formula  symmetry  method  result
cubic CdAgF₃  Pm-3m  DFT (PBEsol)  unit cell volume 80.48 Å³; number of atoms in the cell 5
tetragonal Nb₈N₅  P4/mmm  MACE-MPA-0 (machine-learned potential)  unit cell volume 166.5 Å³; number of atoms in the cell 13; volume per atom 12.81 Å³
MnP-type NiSi  -  PBEsol, at 300 K with vibrations, on the crystal relaxed again in that  unit cell volume (Z = 4) 95.44 Å³; volume per atom 11.93 Å³
orthorhombic Ge₂Sn₂S₂TeSe  Pmm2  DFT (PBE)  unit cell volume 415.1 Å³; number of formula units Z 2
PtCu6Al7  P2/m  DFT (PBEsol)  conventional cell volume 184.5 Å³; number of formula units Z 1
orthorhombic Er₂TeSe₂  Immm  r2SCAN+rVV10  unit cell volume 304.3 Å³; number of formula units Z 2; volume per atom 30.43 Å³
trigonal Nb₂Ta₂CN  P3m1  optB86b-vdW  unit cell volume 82.18 Å³; number of atoms in the cell 6
monoclinic Rh₃Sr₃P  C2/m  r2SCAN meta-GGA  conventional cell volume 683.8 Å³; number of formula units Z 4
Nb4VO5  P4/mmm  DFT (PBEsol)  volume of the unit cell 354.3 Å³; number of formula units Z 3
olivine-type Mg₂GeSe₄  -  SCAN  unit-cell volume (Z = 4) 667.0 Å³; volume per atom 23.82 Å³
trigonal Hg₂SrCO  P3m1  SevenNet-l3i5 (machine-learned potential)  unit-cell volume (5 atoms) 102.1 Å³
CaSb2  P21/m  MACE-MPA-0 (machine-learned potential)  unit cell volume 176.9 Å³; number of formula units Z 2
Y4HfZrZn6  C2/m  r2SCAN+SOC  unit cell volume 501.9 Å³; number of formula units Z 2; volume per atom 20.91 Å³
Ca2C2NCl  P21/m  r2SCAN meta-GGA  volume of the conventional unit cell (Z = 2) 200.4 Å³
monoclinic TiSbCO₅  C2/m  r2SCAN+U+rVV10  unit cell volume (Z = 4) 448.0 Å³
ω-Ta  P6/mmm  DFT (PBE)  cell volume 55.91 Å³; number of atoms in the cell 3
Cu3AgSn5  I-4m2  DFT (PBEsol)  unit cell volume (18 atoms) 371.5 Å³
hexagonal SrSHBr  P6₃mc  r2SCAN+rVV10  volume of the conventional unit cell (Z = 2) 207.2 Å³
orthorhombic Sn₈AuPd  C222  PET-OMAD-S (machine-learned potential)  volume of the conventional unit cell (20 atoms) 482.6 Å³; volume per atom 24.13 Å³
FeCo6Ni  Amm2  r2SCAN meta-GGA  volume of the conventional unit cell 172.8 Å³; number of atoms in the cell 16; volume per atom 10.80 Å³
tetragonal FeTbSi  I4₁md  r2SCAN meta-GGA  unit-cell volume 229.6 Å³; number of atoms in the cell 12
orthorhombic Ba₄N₂Se  Cmcm  DFT (PBEsol)  unit-cell volume (Z = 4) 771.2 Å³
B2 CuZr  -  LAK  unit cell volume (Z = 1) 36.40 Å³
tetragonal MnLa₂O₄  I4/mmm  r2SCAN+U  unit cell volume 199.2 Å³; number of atoms in the cell 14